crystal; symmetry; theory; result
Pt4PdNi; #65; PBEsol+DMFT; electronic specific heat coefficient 26.862 mJ/(mol K²)
ZnFeAlO4; #74; r2SCAN+U; "phonon entropy Sph(50 K) 3.5 J/(mol K); phonon entropy Sph(100 K) 18.9 J/(mol K); phonon entropy Sph(200 K) 64.4 J/(mol K); phonon entropy Sph(298 K) 108.5 J/(mol K); phonon entropy Sph(600 K) 210.7 J/(mol K); phonon entropy Sph(1000 K) 295.4 J/(mol K)"
Zr3VO; Cmcm; PBEsol+DMFT; electronic specific heat coefficient 30.260 mJ/(mol K²)
Sc2InYN4; #10; r²SCAN; "lowest optical-branch frequency at the BZ center (negative for an imaginary mode) 118.7 1/cm; isotropically averaged linear thermal expansion coefficient (TEC) at 300 K 8.535 10⁻⁶/K; Grüneisen γ(300 K) 1.858; Cp(300 K) 161.76 J/(mol K); entropy at 298.15 K 153.04 J/(mol K)"
CaPd(BO3)2; R-3; r²SCAN; "Cv (T = 50 K) 15 J/(mol K); Cv (T = 100 K) 54 J/(mol K); Cv (T = 200 K) 116 J/(mol K); Cv (T = 298 K) 155 J/(mol K); Cv (T = 600 K) 211 J/(mol K); Cv (T = 1000 K) 233 J/(mol K)"
V3NiS6; #148; PBEsol+DMFT; electronic specific heat coefficient 58.09 mJ/(mol K²)
BaScZn2; #123; r²SCAN; "energy above the convex hull 96 meV/atom; cohesive energy Ec 2.47 eV per atom; electronic density of states at the Fermi level N(EF) 0.60 per eV per atom; bare Sommerfeld coefficient 5.68 mJ/(mol K²); density 5.29 g/cm^3"
CdBeS2; P-4m2; r²SCAN; "Cv (T = 50 K) 20.0 J/(mol K); Cv (T = 100 K) 41.6 J/(mol K); Cv (T = 200 K) 72.0 J/(mol K); Cv (T = 298 K) 84.8 J/(mol K); Cv (T = 600 K) 95.6 J/(mol K); Cv (T = 1000 K) 98.4 J/(mol K)"